Simulation summary

## ZrFeP (Pnma)
r²SCAN results
unit-cell volume: 165.7 Å³
number of atoms in the cell: 12
volume per atom: 13.81 Å³

## vanadium(II) iodide (R$\bar{3}$m)
r²SCAN+rVV10 results
unit-cell volume (hexagonal axes): 288.0 Å³
number of formula units Z: 3
volume per atom: 32.00 Å³

## PtCoNi$_{2}$B$_{4}$ (Pm)
MACE-MPA-0 (machine-learned potential) results
unit-cell volume: 69.61 Å³
number of atoms in the cell: 8

## YRu$_{3}$Ni$_{2}$ (P6/mmm)
PET-OMat-S (machine-learned potential) results
unit-cell volume (6 atoms): 93.38 Å³

## Fe$_{4}$CdB$_{4}$Pb (Cmmm)
GGA-PBE results
unit-cell volume (20 atoms): 223.7 Å³

## fcc cobalt metal
GGA-PBE results
unit-cell volume (4 atoms): 43.61 Å³

## Nb$_{2}$AlW$_{12}$ (I4/m)
r²SCAN results
unit-cell volume (Z = 2): 481.5 Å³

## Rb$_{2}$K$_{2}$CdP$_{2}$ (R$\bar{3}$m)
BEEF-vdW results
unit-cell volume (hexagonal axes, 21 atoms): 841.6 Å³

## ZrNbB$_{4}$ (P6/mmm)
LDA results
unit-cell volume (6 atoms): 55.99 Å³

## Hg$_{3}$ZnSeTe$_{3}$ (Cm)
Stillinger-Weber (force field) results
unit-cell volume (16 atoms): 492.7 Å³

## PdAg$_{2}$CuIn$_{2}$ (P3m1)
SevenNet-0 (machine-learned potential) results
unit-cell volume: 107.3 Å³
number of atoms in the cell: 6

## LiFeHfTiO$_{6}$ (R3)
HSE results
unit-cell volume (hexagonal axes, Z = 3): 320.4 Å³
volume per atom: 10.68 Å³